Tm2MgGe2 (P4/mbm) | DFT (r2SCAN) (remark: 4f moments left out) | magnetic moment: 0.00 μB per formula unit
ThY<sub>15</sub>N<sub>16</sub> (Im-3m, no. 229) | DFT (r2SCAN) | magnetic moment: 0.00 μB per formula unit
SeO2 (P42/mbc) | r2SCAN+rVV10 | magnetic moment: 0.00 μB per formula unit
EuIrSnGe (Cmc21) | DFT (r2SCAN) | magnetic moment: 0.00 μB per formula unit
PdCdSb (F-43m) | DFT (r2SCAN) | magnetic moment: 0.00 μB per formula unit
ScMg<sub>2</sub>CuO<sub>4</sub> (P-3m1, no. 164) | DFT (r2SCAN) | magnetic moment: 0.00 μB per formula unit
TiRb<sub>2</sub>TeO<sub>6</sub> (R3, no. 146) | r2SCANh | magnetic moment: 0.00 μB per formula unit
TiReSeTe3 (P3m1) | DFT-PBEsol (remark: doubtful) | magnetic moment: 0.06 μB per formula unit
alpha-Ga2O3 (R-3c) | r2SCAN+rVV10 | magnetic moment: 0.00 μB per formula unit
Ru<sub>2</sub>MnV (P4/mmm, no. 123) | optB86b-vdW (remark: other calculations of this phase find no net moment) | magnetic moment: 3.58 μB per formula unit
GeTiSe<sub>3</sub> (R-3, no. 148) | rev-vdW-DF2 | magnetic moment: 0.00 μB per formula unit
Cd2SiO4 (R-3) | r2SCAN0 | magnetic moment: 0.00 μB per formula unit
AlFe<sub>2</sub>Ti (P4/mmm, no. 123) | rVV10 (remark: other calculations of this phase find no net moment) | magnetic moment: 0.73 μB per formula unit
Th4TiN5 (Immm) | DFT (r2SCAN) | magnetic moment: 0.00 μB per formula unit
RuNiCa<sub>2</sub>O<sub>6</sub> (C2/m, no. 12) | DFT (r2SCAN) | magnetic moment: 0.00 μB per formula unit
Fe2VO5 (Cmc21) | r2SCAN+U | magnetic moment: 0.00 μB per formula unit
PdCo (P-3m1) | PW91 (remark: not the ground state) | magnetic moment: 0.00 μB per formula unit
CuKO (I4/mmm, no. 139) | DFT (r2SCAN) | magnetic moment: 0.00 μB per formula unit
NaCl-type thorium monoantimonide | DFT (r2SCAN) | magnetic moment: 0.00 μB per formula unit
EuLaAs (I4/mmm, no. 139) | DFT (r2SCAN) | magnetic moment: 7.61 μB per formula unit
ThPd2Ge2 (I4/mmm) | DFT (r2SCAN) | magnetic moment: 0.00 μB per formula unit
full-Heusler SnTiNi<sub>2</sub> | revPBE+D3 | magnetic moment: 0.00 μB per formula unit
Zn<sub>4</sub>Eu<sub>2</sub>Si<sub>3</sub>Ge (Amm2, no. 38) | DFT (r2SCAN) (remark: another spin order may be lower) | magnetic moment: 13.93 μB per formula unit
Zr<sub>2</sub>MgLuSrN<sub>5</sub> (R3m, no. 160) | DFT (r2SCAN) | magnetic moment: 0.00 μB per formula unit
RhFe<sub>2</sub>O<sub>6</sub> (P4<sub>2</sub>/mnm, no. 136) | r2SCAN+U | magnetic moment: 7.00 μB per formula unit
ZnFe<sub>2</sub>W (Fm-3m, no. 225) | DFT (r2SCAN) | magnetic moment: 0.00 μB per formula unit
V3Fe3Ga2C2 (P-4m2) | RPBE (remark: another spin order may be lower) | magnetic moment: 4.84 μB per formula unit
Cu3Au-type Zn<sub>3</sub>Ti | DFT (r2SCAN) | magnetic moment: 0.00 μB per formula unit
Ag<sub>7</sub>Ru (I4/mmm, no. 139) | DFT (r2SCAN) | magnetic moment: 0.00 μB per formula unit
K3MgCo2F9 (P4/mmm) | r2SCAN+U | magnetic moment: 0.00 μB per formula unit
PtNbSi (Pnma, no. 62) | DFT (r2SCAN) | magnetic moment: 0.00 μB per formula unit
SrPt2Al2 (P4/nmm) | r2SCAN+rVV10 | magnetic moment: 0.00 μB per formula unit